First-principles data

## MgZnTe$_2$ (P-4m2, #115)
r²SCAN's bands fitted to HSE06's (with spin-orbit coupling) results
electronic band gap used (HSE06 hybrid functional, spin-orbit effects included): 2.17 eV

## Li$_2$BaGeSe$_4$ (I-42m, #121), temperature: 300, bands: hse06, carriers: holes, doping: 19
r²SCAN's bands fitted to HSE06's (with spin-orbit coupling) results
electronic band gap used (HSE06 hybrid functional, spin-orbit effects included): 2.26 eV